Computed values

Zr₃Cu₂Zn (space group Fd3̄m, #227) by r²SCAN => electron–phonon coupling constant λ 1.03, percentage of the electron-phonon coupling constant λ from the three lowest branches 24 %, critical temperature for superconductivity 7.1 K, T_c^aniso 7.1 K, superconducting transition temperature from the McMillan formula 7.3 K, T_c^AD 7.8 K
BaZnSn (space group P6₃/mmc, #194) by r²SCAN => electron–phonon coupling constant λ 0.13, percentage of the electron-phonon coupling constant λ from the three lowest branches 28 %, critical temperature for superconductivity 0.00 K, T_c^aniso 0.00 K, Sommerfeld constant γ including the electron-phonon factor (1 + λ) 1.3 mJ/(K² mol of formula units), electronic density of states N(E_F) for both spin directions 0.16 per eV per atom
CoTe2 (space group P-3m1) by r²SCAN => electron–phonon coupling constant λ 0.50, percentage of the electron-phonon coupling constant λ from the three lowest branches 59 %, critical temperature for superconductivity 0.73 K, T_c^aniso 0.83 K, superconducting transition temperature from the McMillan formula 0.90 K, T_c^AD 0.91 K
ThCu₂ (space group P6/mmm, #191) by r²SCAN => electron–phonon coupling constant λ 0.48, percentage of the electron-phonon coupling constant λ from the three lowest branches 68 %, critical temperature for superconductivity 0.58 K, T_c^aniso 0.62 K, superconducting transition temperature from the McMillan formula 0.67 K, T_c^AD 0.68 K